Computed values

| Compound | Symmetry | Method | Result |
|---|---|---|---|
| Mg30NiAlO32 | P4/mmm | r²SCAN+U | volume magnetization μ_0M 0.020 T |
| La6AuZn2 | Fmmm | r2SCAN | volume magnetization μ_0M 0.14 T; electron spin polarisation at ε_F -3 % |
| hexagonal Sc6CuSn2 | P-62m | r2SCAN | volume magnetization μ_0M 0.25 T; electron spin polarisation at ε_F 55 % |
| monoclinic Na2CrNpO6 | P2_1/c | r²SCAN+U | volume magnetization μ_0M 0.30 T |
| tetragonal MnCoAl2 | P4/mmm | r2SCAN | volume magnetization μ_0M 0.60 T; electron spin polarisation at ε_F -10 % |
| NpZr2F11 | Ibam | r²SCAN+U | volume magnetization μ_0M 0.21 T |
| rhombohedral Na4Ce3PaTe8 | R-3m | r²SCAN+rVV10 | volume magnetization μ_0M 0.11 T; electron spin polarisation at ε_F 99 % |
| orthorhombic Sc5Ga2Bi2 | Cmce | r2SCAN | volume magnetization μ_0M 0.051 T; electron spin polarisation at ε_F 28 % |
| tetragonal FePd3Pt12 | P4/mmm | r2SCAN | volume magnetization μ_0M 0.36 T; electron spin polarisation at ε_F -25 % |
| tetragonal Hf2CrPt9 | P4/mmm | r2SCAN | volume magnetization μ_0M 0.20 T; electron spin polarisation at ε_F 42 % |
| Hf4Co3Ni | R-3m | r2SCAN | volume magnetization μ_0M 0.18 T; electron spin polarisation at ε_F 11 % |
| monoclinic Gd3Sc2S7 | Cm | r2SCAN | volume magnetization μ_0M 0.31 T; electron spin polarisation at ε_F -7 % |
| K3NpPu3Te8 | R-3m | r²SCAN+rVV10 | volume magnetization μ_0M 0.24 T |
| orthorhombic KVCl5 | Imm2 | r²SCAN+U+rVV10 | volume magnetization μ_0M 0.052 T |
| triclinic Gd3UO7 | P-1 | r²SCAN+U | volume magnetization μ_0M 0.58 T |
| monoclinic PuP4O12 | C2/m | r²SCAN+U | volume magnetization μ_0M 0.21 T |